PBEsol run on PdNiCr8 [Cmmm] (remark: doubtful) finished: formation energy = 0.08 eV per atom
r2SCAN+rVV10 run on IrUS4 [P2/m] finished: energy above hull = 72 meV/atom, cohesive energy = 5.41 eV/atom, density = 7.21 g/cm³, formation energy with spin-orbit coupling = -1.108 eV/atom